compound & symmetry & system & functional & remark & result \\
\hline
tetragonal Sr$_{2}$Ca$_{2}$SbBiO & I4mm & +2% uniaxial strain along [001] & DFT-PBEsol & - & strain energy 2.292 meV per atom; stress along the uniaxial loading direction (positive for tension) 1.287 GPa \\
hexagonal La$_{2}$AgAuSi$_{2}$ & P-6m2 & - & DFT-r2SCAN & - & N(E$_{F}$) including spin-orbit coupling 0.30 per eV per atom \\
monoclinic ordered CuAl$_{0.5}$Ga$_{0.5}$Cl$_{4}$ & C2 & - & Hartree-Fock & doubtful: it relaxed to a cell whose proportions differ from the given one's by over 8% & incompressibility 3 GPa \\
orthorhombic CsYCdSe$_{3}$ & Cmcm & valence-band holes & r²SCAN + SOC & - & absolute Seebeck coefficient S(T = 300 K) at doping level N = 1e+18 cm⁻³ 498 μV/K; absolute Seebeck coefficient S(T = 300 K) at doping level N = 1e+19 cm⁻³ 305 μV/K; absolute Seebeck coefficient S(T = 300 K) at doping level N = 1e+20 cm⁻³ 146 μV/K; absolute Seebeck coefficient S(T = 300 K) at doping level N = 1e+21 cm⁻³ 37 μV/K \\
monoclinic NaAu$_{2}$F$_{7}$ & C2/c & - & DFT-r2SCAN & - & distance between the nearest gold and fluorine atoms 1.90 angstrom; distance between the nearest sodium and fluorine atoms 2.27 angstrom \\
La2ScZn3 & P63/mmc & - & DFT-r2SCAN & elastically unstable & C11 54.2 GPa; C12 60.5 GPa; C13 40.2 GPa; C33 110 GPa; C44 26.0 GPa \\
CoPdSn2 & P-3m1 & - & DFT (LDA) & - & E$_{f}$ -0.3 eV/atom \\
rhombohedral Sr$_{2}$IrZn(11-20) & R3m & 15.1 Å film & DFT-r2SCAN & - & theoretical electronic band gap 0.0 eV \\
cubic ordered Mg$_{0.125}$Zn$_{0.875}$Se & F-43m & - & GW (G₀W₀@r²SCAN) & - & quasiparticle weight at the valence band maximum 0.78; quasi-particle pole strength at the conduction band bottom 0.81; theoretical electronic band gap E$_{g}$ with SOC included 2.69 eV \\
hexagonal Zr$_{2}$InZn$_{6}$ & P6/mmm & - & DFT-r2SCAN & - & theoretical electronic band gap 0.0 eV \\
orthorhombic GdSn$_{2}$ & Cmcm & gadolinium-155 Mössbauer spectra & DFT-r2SCAN & - & Gd isomer shift relative to the SmPd$_{3}$ source 0.58 mm/s; e²qQ for Gd -0.79 mm/s; V$_{zz}$(Gd) -1.80 ×10²¹ V/m²; η$_{Q}$(Gd) 0.21 \\
monoclinic CuV(PO$_{4}$)$_{2}$ & P2$_{1}$/m & at 300 K & DFT-r2SCAN & - & frequency at which the normalised accumulated lattice thermal conductivity for 100 nm crystallites reaches 50% 86 cm-1; frequency at which the normalised accumulated lattice thermal conductivity for 100 nm crystallites reaches 90% 247 cm-1 \\